We ran r²SCAN on Zr₄ZnC₂Sb in No. 187 and found that its R(450 nm) is 41 %, its R(550 nm) is 45 %, its R(633 nm) is 57 % and its R(650 nm) is 58 %.